r2SCAN+rVV10 run on Gd2Cl5 (P21/m) finished: electron density of states mass = 23 m_e, effective density of conduction states at 300 K = 2.8e+21 per cm³, distance to the next conduction band of its spin = 0.00 eV, distance to the conduction bottom of the other spin = 0.52 eV, hole mass = 2.7 m_e, hole density of states mass = 2.7 m_e
a dielectric-dependent hybrid with spin–orbit coupling run on β-Al0.75In0.25GaO3–β-(Al0.25Ga0.75)2O3 heterointerface, (001) orientation, at the in-plane lattice constant of β-Al0.75Ga1.25O3 finished: electron barrier from the first layer into the second = 0.017 eV, calculated first layer's gap = 5.610 eV, calculated second layer's gap = 5.611 eV
r2SCAN run on Fr5IrO6 (C2/m, no. 12) finished: plasma frequency = 0.87 eV, rms Fermi velocity = 1.21 ×10⁵ m/s, resistivity times mean free path = 88.4 ×10⁻¹⁶ Ω m², lowest plasma frequency = 0.39 eV, highest plasma frequency = 1.28 eV, resistivity times mean free path along best axis = 46.0 ×10⁻¹⁶ Ω m²
r2SCAN+U run on K2PuW3O12 (R-3m, no. 166) finished: sizes of spin moments (with spin-orbit coupling, Pu) = 3.35 μB
r2SCAN+rVV10 run on La6Sb5As (C2/m, no. 12) finished: field gradient Vzz (As) = 0.12 ×10²¹ V/m², field gradient's asymmetry (As) = 0.39, quadrupole coupling size (As) = 0.886 MHz, highest NQR line (As) = 0.454 MHz
PBEsol run on B19 WIr, +1.5% biaxial (100) strain at constant perpendicular cell length finished: lowest optical phonon at the zone centre (negative if imaginary) = 96.76 cm⁻¹
r2SCAN run on Cs2PbCdO4 (I-4, no. 82) finished: volume = 21.8 Å³/atom
Boltzmann equation in the hybrid HSE06 run on In2MoO6 (P42/mnm) finished: share of the lattice thermal conductivity that is tunnelling between modes at 300 K by the Boltzmann equation in HSE06 = 11.84 %, ratio of the best direction's lattice thermal conductivity to the worst's at 300 K by the Boltzmann equation in HSE06 = 1.07, lattice thermal conductivity in HSE06 at 300 K in the worst direction = 5.57 W/(m K), mean width of the phonons, as a share of their frequency, at 300 K by the Boltzmann equation in HSE06 = 4.59 %, mean lattice thermal conductivity at 300 K by the Boltzmann equation in HSE06 = 5.84 W/(m K)
r2SCAN run on TaCo3B2 (Imma, no. 74) finished: elastic constant (C11) = 523 GPa, elastic constant (C12) = 128 GPa, elastic constant (C13) = 201 GPa, elastic constant (C22) = 575 GPa, elastic constant (C23) = 160 GPa, elastic constant (C33) = 516 GPa
PBEsol run on (100)-oriented ZrMnPt2 surface (I4/mmm, no. 139), 6.0 Å thick film finished: work function = 4.38 eV
r2SCAN+U run on Li2CoSn3O8 (R-3m) finished: largest spin moment within a sphere = 2.62 μB
r2SCAN+rVV10 run on Mo(110) in contact with scheelite-structured SrMoO4(001) (remark: this method failed a lab check: a work of adhesion's change between two substrates) finished: work of separation = 1.63 J/m², work of adhesion (at most twice the metal's surface energy) = 1.63 J/m², contact angle = 121 degrees
LDA run on Ni3In (Pm-3m), (311) surface, 6.7 Å film finished: density of states within about 0.2 eV of the Fermi level = 1.508 states/eV per atom, spin polarisation near the Fermi level = -22.04 %, largest spin moment on one atom = 0.224 μB
r2SCAN+rVV10 run on amorphous Zn–Ga–O (37.5 at.% Zn, 10 at.% Ga and 52.5 at.% O) (remark: a learned potential made the glass) finished: Cahill-Pohl minimum thermal conductivity at 300 K = 0.91 W/(m K), Cahill-Pohl minimum thermal conductivity at high temperature = 1.0 W/(m K), longitudinal speed of sound = 4.97 km/s, transverse speed of sound = 2.42 km/s
r2SCAN with spin–orbit coupling run on Ba4SbAsO (Cmcm, no. 63) finished: r2SCAN gap with the coupling = 0.82 eV
r2SCAN run on Zr2Nb (C2/m, no. 12) finished: mean Bader basin volume (Zr) = 19.5 Å³, mean Bader basin volume (Nb) = 25.3 Å³